r2SCAN gives tetragonal HfNi4As2 (space group P4_2/mnm) (remark: the magnetic order is undecided) a net moment of 0.38 μB/formula unit.

rMS-RPBEl gives monoclinic FeNiSe4 (space group C2/m) (remark: other calculations of this phase find no net moment) a net moment of 1.33 μB/formula unit.

r²SCAN+rVV10 gives rhombohedral SbSiTe3 (space group R-3) a net moment of 0.00 μB/formula unit.

r2SCAN gives rhombohedral YRh(BO3)2 (space group R32) a net moment of 0.00 μB/formula unit.